DFT results

Gd₃Ga [Pm3̄m, #221] / r2SCAN / conventional cell volume (4 atoms): 107.7 Å³ / volume per atom: 26.93 Å³
Sc3AsS2Se4 [Cm] / HSE06+D3(BJ) / unit-cell volume (20 atoms): 429.6 Å³
LiTaF6 [P42/mcm] / HSE06 / unit-cell volume: 200.4 Å³ / number of formula units Z: 2 / volume per atom: 12.53 Å³
HfCoGa₅ [P4/mmm, #123] / optB88-vdW / unit-cell volume (Z = 1): 114.8 Å³
MgZn7S2O6 [P3m1] / LDA / unit cell volume: 209.1 Å³ / number of atoms in the cell: 16
Pt₂Ni [P3̄m1, #164] / vdW-DF2 / conventional cell volume (Z = 1): 47.77 Å³ / volume per atom: 15.92 Å³
K₂Cu(SeO₄)₂ [P1̄, #2] / r²SCAN+U / volume of the unit cell: 231.9 Å³ / number of formula units Z: 1 / volume per atom: 17.84 Å³
GaNb4S8 [F-43m] / vdW-DF2 / volume of the conventional unit cell (Z = 4): 1099 Å³ / volume per atom: 21.13 Å³
SrTe₃ [P4̄2₁m, #113] / PET-OMat-S (machine-learned potential) / volume of the unit cell (Z = 2): 266.2 Å³
HfSeH₂ [R3̄m, #166] / rVV10 / unit cell volume (hexagonal axes, 24 atoms): 315.4 Å³ / volume per atom: 13.14 Å³
ScMo₂AlIn₃ [Cm, #8] / PET-OMat-S (machine-learned potential) / unit cell volume: 546.7 Å³ / number of formula units Z: 4
CdAt2 [P-3m1] / HSE06+D3 / unit cell volume: 118.6 Å³ / number of atoms in the cell: 3 / volume per atom: 39.53 Å³
Cr2C [I4/mcm] / r2SCAN / unit cell volume: 106.3 Å³ / number of formula units Z: 4 / volume per atom: 8.862 Å³
Cd₃HgSb₄As₃P [R3m, #160] / r2SCAN / unit-cell volume (hexagonal axes): 904.2 Å³ / number of atoms in the cell: 36 / volume per atom: 25.12 Å³
Hf₃TiN₄ [Cmmm, #65] / vdW-DF3-opt1 / conventional cell volume: 176.3 Å³ / number of atoms in the cell: 16
CaEuAl₈ [Cmmm, #65] / PET-OMat-S (machine-learned potential) / conventional cell volume: 425.0 Å³ / number of formula units Z: 2